First-principles data

- Cs1 F5 Sr2 [I4/mmm, No. 139]: WC volume of the unit cell (16 atoms) 312.7 Å³, volume per atom 19.55 Å³
- CdGa6As4Se4 [P-42m]: r2SCAN+rVV10 volume of the conventional unit cell 359.1 Å³, number of atoms in the cell 15
- Ca2 Mg1 N1 P1 [P4/mmm, No. 123]: SevenNet-0 (machine-learned potential) cell volume (Z = 1) 94.58 Å³
- B4 Mo1 W1 [P-6m2, No. 187]: PBEsol volume of the unit cell 108.5 Å³, number of formula units Z 2
- Li2HgBi [F-43m]: r2SCAN unit cell volume 365.8 Å³, number of atoms in the cell 16, volume per atom 22.86 Å³
- B2 Ca1 Hf1 O6 [R-3, No. 148]: HSE06 conventional cell volume (hexagonal axes, Z = 3) 339.3 Å³, volume per atom 11.31 Å³
- Al1 Pt6 Sc1 [P4/mmm, No. 123]: BEEF-vdW unit cell volume (8 atoms) 126.3 Å³, volume per atom 15.79 Å³
- Ca1 Hg1 Pb1 Se3 [P-6, No. 174]: PBE volume of the conventional unit cell 219.9 Å³, number of atoms in the cell 6, volume per atom 36.65 Å³
- Cd1 Se4 Sn3 [P4/mmm, No. 123]: PET-OMat-S (machine-learned potential) unit cell volume 214.6 Å³, number of atoms in the cell 8, volume per atom 26.82 Å³
- Li1 Mg1 P1 [P-43m, No. 215]: LAK volume of the unit cell (Z = 4) 218.2 Å³
- beta-BiF3: r2SCAN unit cell volume 222.6 Å³, number of formula units Z 4
- Nb2 O5 Sn2 [P21/c, No. 14]: r2SCAN+rVV10 unit cell volume 1107 Å³, number of formula units Z 8, volume per atom 15.38 Å³
- Cl5 Cs2 K1 O1 Zr1 [I4mm, No. 107]: PBEsol volume of the unit cell 601.4 Å³, number of atoms in the cell 20
- Ag1 Cu1 In2 [P3m1, No. 156]: SevenNet-0 (machine-learned potential) unit cell volume 82.43 Å³, number of formula units Z 1, volume per atom 20.61 Å³
- cotunnite-type SnCl2: rev-vdW-DF2 conventional cell volume 310.6 Å³, number of formula units Z 4, volume per atom 25.88 Å³
- TiVCAs [P63mc]: r2SCAN unit cell volume 99.68 Å³, number of formula units Z 2